With r2SCAN, we obtain for MoPd₂Au in R3m a hyperbolic bandwidth of 0.00 eV and a mean interband ε″ (800–2500 nm) of 50.
With r2SCAN, we obtain for Mg₂InAl in P4/mmm a hyperbolic bandwidth of 0.00 eV and a mean interband ε″ (800–2500 nm) of 22.
With r2SCAN, we obtain for Mg₈Ag₆Al in R3̄ a hyperbolic bandwidth of 0.00 eV and a mean interband ε″ (800–2500 nm) of 29.
Calculations on La₂ScMg₅ in I4/mmm with r2SCAN yield a hyperbolic bandwidth of 0.00 eV and a mean interband ε″ (800–2500 nm) of 42.